Computed values

Tl2CuVSe4 (space group C2), neutral Cu vacancy; r2SCAN+rVV10; ΔM_tot per vacancy: 0.00 μB
rutile MnO2, neutral vacancy on the O sublattice; DFT-r2SCAN; ΔM_tot per vacancy: 0.00 μB
Tm2Si2O7 (space group C2/m), neutral O vacancy; DFT-HSE06 (remark: 4f moments left out); ΔM_tot per vacancy: 0.00 μB
tetragonal Al3Fe5MnW2Ti (space group I-4m2, tetragonal), neutral vacancy on the Fe sublattice; DFT-r2SCAN (remark: unsure); ΔM_tot per vacancy: 0.00 μB
rhombohedral HfY3N4 (space group R-3m, rhombohedral), neutral vacancy on the N sublattice; DFT-r2SCAN; ΔM_tot per vacancy: 0.00 μB
wolframite-type ScTaO4 (space group P2/c), neutral Sc vacancy; DFT-r2SCAN; ΔM_tot per vacancy: 1 μB
orthorhombic AlInZnO4 (space group Cmcm, orthorhombic), neutral vacancy on the O sublattice; DFT-r2SCAN; ΔM_tot per vacancy: 0.00 μB
rhombohedral Sc2GeS (space group R-3m, rhombohedral), neutral vacancy on the S sublattice; DFT-r2SCAN; ΔM_tot per vacancy: 0.00 μB